Simulation summary

Compound  Space group  Functional  Result
MgZn2Ga7  Cmmm  DFT (r2SCAN)  E above hull 128 meV per atom; E_coh 2.38 eV atom⁻¹; Fermi-level density of states 0.32 per eV per atom; band value of the electronic specific heat coefficient 7.5 mJ/(mol K²); crystallographic density Dx 5.68 g cm⁻³
Ru2Si  Pnma  DFT (r2SCAN)  isochoric heat capacity CV at T = 50 K 11.7 J/(mol K); isochoric heat capacity CV at T = 100 K 35.7 J/(mol K); isochoric heat capacity CV at T = 200 K 59.4 J/(mol K); isochoric heat capacity CV at T = 298 K 66.9 J/(mol K); isochoric heat capacity CV at T = 600 K 72.6 J/(mol K); isochoric heat capacity CV at T = 1000 K 74.1 J/(mol K)